| crystal | symmetry | case | theory | result |
|---|---|---|---|---|
| Ba | Cmcm | - | r2SCAN meta-GGA | asymmetry parameter of the electric field gradient at Ba 0.23 |
| P-4m2 AlInAs2(100) [zincblende (110)] on Pm-3m BaSnO3(110), fit 2 | - | - | r2SCAN+rVV10 with HSE06 band edges | valence band offset (film relative to the substrate) 3.16 eV; conduction band offset (film relative to the substrate) 1.97 eV |
| Sc5CoGa4 | P4/mmm | - | SevenNet-0 (machine-learned potential) | heat of formation -0.59 eV/atom |
| C9H11Cd2NO13 | P-1 | - | r2SCAN+rVV10 | average Bader charge of N -1.32 e; average Bader charge of H 0.59 e; average Bader charge of Cd 1.42 e; average Bader charge of C 0.91 e; average Bader charge of O -1.25 e |
| La4CoBiSb | Cmcm | 121Sb Mössbauer spectrum | r2SCAN+rVV10 | Sb IS vs. InSb 1.33 mm/s; quadrupole coupling eQV_zz at the Sb site 1.16 mm/s; EFG Vzz (Sb) -2.65 ×10²¹ V/m²; asymmetry parameter of the electric field gradient at Sb 0.11 |
| V3Ru5 | Pbam | - | r2SCAN meta-GGA | real permittivity ε′ at 633 nm 15; ε″(633 nm) 52 |
| Ba2HfZrN4 | P4mm | - | r2SCAN meta-GGA | calculated band gap Eg 1.57 eV |
| SbAtBr2 | C2/m | - | r2SCAN+rVV10 | conduction-band effective mass 0.51 m_e |